Calculated properties

crystal; symmetry; case; theory; remark; net magnetic moment [μB/atom]
BPH4; Pmma, #51; -; r2SCAN+rVV10; -; 0.00
GdCuO2; P63/mmc; -1% biaxial strain in the (0001) plane; LDA+U; -; 1.75
NpI3Br; Cmcm, #63; -; r2SCAN+rVV10; -; 0.00
Fe2Mo3O8; P63mc; -; r2SCAN+U; -; 0.00
V2Se9; C2/c; -; r2SCAN+rVV10; -; 0.00
FeRh4AuGa2; P4/mmm; +1.5% biaxial strain in the (001) plane; HSE06; -; 0.68
BiSb3I2; C2/m, #12; -; r2SCAN+rVV10; -; 0.00
Mn3CrO6 (manganese chromium oxide); R-3, #148; -; r2SCAN+U; -; 1.50
Ti3TaMo; C2/m; -; r2SCAN; -; 0.00
Hf2N; P42/mnm; -; r2SCAN+rVV10; -; 0.00
MnTlIBr2; P21/m, #11; -; r2SCAN+U+rVV10; -; 0.00
MnGeBr4; C2/m, #12; -; r2SCAN+U+rVV10; -; 0.00
Ru3Co2Ni2 intermetallic; Cm, #8; -; PBEsol; -; 0.15
SrMoFeP2 (strontium molybdenum iron phosphide); I-4m2, #119; magnetic ordering: 120° spiral; r2SCAN; -; 0.00
TiNi2Ir intermetallic; P4/mmm, #123; -; r2SCAN; -; 0.16
ThAuAl2 intermetallic; Cmcm, #63; -; r2SCAN; -; 0.00
Mn4Be3Si3O12S; P-43n, #218; -; r2SCAN0; in its own antiferromagnetic order; 0.00
CuPtF6 (copper platinum fluoride); P-1, #2; -; HISS; -; 0.12
Fe2Ni7; P-31m; (0001) surface, 18.1 Å film; PBEsol; -; 1.09
Rh4Co5 intermetallic; I4/mmm, #139; -; r2SCAN; -; 1.48
Tl2PuCl6; P-3m1; -; r2SCAN; -; 0.44
La3Zn2Sn2 intermetallic; Immm, #71; -; r2SCAN+rVV10; -; 0.00
PdPt2Ag intermetallic; R-3m, #166; -; r2SCAN; -; 0.17
CeEuAl3O7 (cerium europium aluminum oxide); Cmm2, #35; -; r2SCAN+U; -; 0.67